{"formula": "NaCs₂NF₆", "sg": "#225", "xc": "GGA-PBEsol", "volume of the conventional unit cell (Z = 4) [Å³]": 604.4}
{"formula": "ScYSe₂O₆F₂", "sg": "#6", "xc": "r²SCAN", "cell volume V (Z = 1) [Å³]": 186.4}
{"formula": "Ge", "xc": "r²SCAN", "unit cell volume (8 atoms) [Å³]": 183.2, "volume per atom [Å³]": 22.90}
{"formula": "In4Ga2P3As3", "sg": "Cm", "xc": "GGA-PBEsol", "unit cell volume [Å³]": 596.5, "number of atoms in the cell": 24}